Computed values

Na2CdGe2Se6 [Cc, No. 9] by r2SCAN+rVV10 => d_NN(Ge–Se) 2.30 angstrom, d_NN(Cd–Se) 2.63 angstrom, d_NN(Na–Se) 2.90 angstrom
CsNaHg2Br6 [R-3, No. 148] by hybrid DFT (HSE06) => theoretical minimum direct band gap 3.28 eV, bandgap calculated with spin–orbit coupling (SOC) 3.13 eV, theoretical min. direct gap (incl. SOC) 3.15 eV
Ag8AuZn2 [C2/m, No. 12] by DFT (r2SCAN) => elastic stiffness C11 148 GPa, elastic stiffness C12 104 GPa, elastic stiffness C13 73.6 GPa, elastic stiffness C22 124 GPa, elastic stiffness C23 99.7 GPa, elastic stiffness C33 152 GPa
ErCrO4(OH) [P21/c, No. 14] by DFT (r2SCAN) => hole effective mass at 9° from the normal to the ab plane 2.8 m_e, b-axis hole effective mass 3.9 m_e, hole effective mass m_h* at 9° from [100] 14 m_e
LiCoN [Pnma, No. 62] by DFT (r2SCAN) => formation energy -0.26 eV/atom
ZnAl10O16 [R3m], Ni on Zn's site by r2SCAN with HSE06 band edges (remark: further charges may be stable) => spectral width of the emission at T = 300 K (e⁻ capture, initial q = +1) 0.71 eV
RuTeSe [P21/c, No. 14] by r2SCAN shifted to the HSE06 gap => theoretical absorption onset relative to the band gap 0.65 eV, photon energy at which the direct absorption coefficient reaches 10 μm⁻¹ 2.10 eV, direct absorption coefficient at 589 nm 10 per μm, ideal solar cell efficiency for a 0.5 μm thick absorber with direct absorption only 15.1 %
Sr7Sn3N2 [Cmmm] by DFT (r2SCAN) => average QTAIM charge of Sr 1.32 e, average QTAIM charge of Sn -1.74 e, average QTAIM charge of N -2.02 e
Zn(0001) on ThO2(111) (fluorite structure) by r2SCAN+rVV10 with HSE06 band edges => barrier height Φ_Bn 2.32 eV
Sc4SiN3 [P63/mmc, No. 194] by DFT (r2SCAN) => shear modulus of elasticity 124 GPa, E 298 GPa
MoP2 [Cmc21], (021) surface, ending in P over P and Mo by DFT (r2SCAN) => workfunction 5.24 eV
Li3MnRuO6 [C2] by r2SCAN+U => effective mass of electrons 8.20 m_e
ordered Hf0.5Zr1.5Sb [P-4m2, No. 115] by DFT (r2SCAN) => bandgap calculated with spin–orbit coupling (SOC) 0.00 eV
RhPdSn [Pnma], (100) surface by DFT (r2SCAN) (remark: perhaps lowered by a distortion) => surface energy 1.32 J m⁻²
BaSe2S [P-421m, No. 113], (100)-oriented surface, thickness t = 10.6 Å by HSE03 => surface EA 3.65 eV
Gd2TeS2 [P-3m1, No. 164] by r2SCAN+rVV10 => average on-site harmonic force constant for gadolinium 120 N/m, average on-site harmonic force constant for tellurium 68 N/m, average on-site harmonic force constant for sulfur 119 N/m